DFT results

DFT-r2SCAN run on Ti₂WSi₆ (space group C222) finished: formation energy per atom = -0.46 eV atom⁻¹
DFT-r2SCAN run on In₂Zn₃O₆ (space group P1) finished: formation energy per atom = -1.69 eV atom⁻¹